compound; space group; functional; remark; result
Ag₂BiAlSe₄; C2/m, no. 12; GGA-PBEsol; -; unit-cell volume (Z = 2) 344.6 Å³
GaAlAsSb; R3m, no. 160; PET-OMAD-S (machine-learned potential); -; "unit-cell volume (hexagonal axes) 307.5 Å³; number of formula units Z 3; volume per atom 25.62 Å³"
LiMnAs; P4/nmm, no. 129; GGA-PBEsol; -; "unit-cell volume 85.98 Å³; number of atoms in the cell 6"
LaAgGa₆; P4/mmm, no. 123; GGA-PBEsol; -; "unit-cell volume 154.6 Å³; number of formula units Z 1"
CaZr₂F₁₀; C2/m, no. 12; PBE0; -; "unit-cell volume 465.4 Å³; number of atoms in the cell 26; volume per atom 17.90 Å³"
WO₂Cl₂; Fmm2, no. 42; r²SCAN+rVV10; -; unit-cell volume (20 atoms) 412.4 Å³
AgZn₂GaSe₄; I4̄2m, no. 121; r2SCAN meta-GGA; -; "unit-cell volume 380.2 Å³; number of atoms in the cell 16"
Ga₂AlNSb₂; Imm2, no. 44; r²SCAN+SOC; -; unit-cell volume (Z = 2) 254.6 Å³
AlGaO₃; Pnma, no. 62; GGA-PBE; -; unit-cell volume (Z = 4) 192.7 Å³
HfVPt₂; Imma, no. 74; OFR2; -; "unit-cell volume 258.7 Å³; number of formula units Z 4"
ScTi2AlO6; R3; GGA-PBEsol; -; unit-cell volume (hexagonal axes, 30 atoms) 306.6 Å³
MgY₂GeO₆; R3̄, no. 148; MS1; -; "unit-cell volume (hexagonal axes) 330.8 Å³; number of formula units Z 3; volume per atom 11.03 Å³"
cubic K₂SiF₆; Fm3̄m, no. 225; r²SCAN+rVV10; -; "unit-cell volume (36 atoms) 500.4 Å³; volume per atom 13.90 Å³"
ScPt₂Ge; Cmcm, no. 63; r2SCAN meta-GGA; -; "unit-cell volume 266.2 Å³; number of atoms in the cell 16"
GeSSe; P3m1, no. 156; optB88-vdW; -; unit-cell volume (3 atoms) 66.35 Å³
Ag2CdGeSe3Te; Cm; MACE-MPA-0 (machine-learned potential); -; "unit-cell volume 462.2 Å³; number of formula units Z 2; volume per atom 28.89 Å³"
Cu₂PtRuO₅; Pm, no. 6; r2SCAN meta-GGA; -; "unit-cell volume 615.6 Å³; number of atoms in the cell 54"
HfZr₂S₆; C2/m, no. 12; rVV10; -; unit-cell volume (Z = 2) 413.2 Å³
RuZr2N3; P-3m1; SevenNet-l3i5 (machine-learned potential); -; "unit-cell volume 71.50 Å³; number of formula units Z 1"
SnPb₃; Pm3̄m, no. 221; DFT-LDA; -; "unit-cell volume 112.7 Å³; number of formula units Z 1; volume per atom 28.16 Å³"
SiCO₄; Cmmm, no. 65; SevenNet-l3i5+D3(BJ) (machine-learned potential); doubtful: it relaxed to a cell whose proportions differ from the given one's by over 8%; unit-cell volume (12 atoms) 90.70 Å³
Zn₂SnGeP₄; I4̄, no. 82; r²SCAN+D3(BJ); -; "unit-cell volume (16 atoms) 334.6 Å³; volume per atom 20.91 Å³"
cinnabar (HgS); P3221; PET-OMAD-S+D3(BJ) (machine-learned potential); -; "unit-cell volume (Z = 3) 129.1 Å³; volume per atom 21.51 Å³"
Nb₅C₆; P6₃/mcm, no. 193; GGA-PBEsol; -; unit-cell volume (Z = 2) 257.9 Å³